Computed values

r2SCAN+rVV10 run on As4BeCdSn2 (space group No. 121) finished: unit cell volume = 395.2 Å³, number of formula units Z = 2
r2SCAN run on Al3PtSi2Y3 (space group No. 189) finished: cell volume V = 174.2 Å³, number of formula units Z = 1
r2SCAN run on lithium manganese(III) oxide (space group No. 59) finished: unit cell volume = 73.04 Å³, number of formula units Z = 2
HSE06 run on MoTa4W5 (space group No. 123) finished: cell volume V = 165.0 Å³, number of atoms in the cell = 10
MACE-MPA-0 (machine-learned potential) run on B3In3N8Sc2 (space group No. 6) finished: unit cell volume = 183.1 Å³, number of formula units Z = 1, volume per atom = 11.44 Å³
PBE+D3(BJ) run on GaSbSe2Te (space group No. 12) finished: conventional cell volume = 507.7 Å³, number of formula units Z = 4, volume per atom = 25.38 Å³
r2SCAN run on As4MgSi2Zn (space group No. 82) finished: cell volume = 359.2 Å³, number of formula units Z = 2, volume per atom = 22.45 Å³
r2SCAN run on NbSi2V (space group No. 47) finished: conventional cell volume = 57.08 Å³, number of atoms in the cell = 4, volume per atom = 14.27 Å³
r2SCAN run on AsCd4ISe2 (space group No. 121) finished: volume of the unit cell (16 atoms) = 498.0 Å³, volume per atom = 31.13 Å³
r2SCAN+rVV10 run on Cl3NTm2 (space group No. 12) finished: unit-cell volume = 508.1 Å³, number of atoms in the cell = 24
PBEsol run on FeRh4Zr (space group No. 216) finished: unit-cell volume = 365.6 Å³, number of formula units Z = 4, volume per atom = 15.23 Å³
r2SCAN run on SmNiSi2 (space group Cmcm) finished: volume of the unit cell (16 atoms) = 267.4 Å³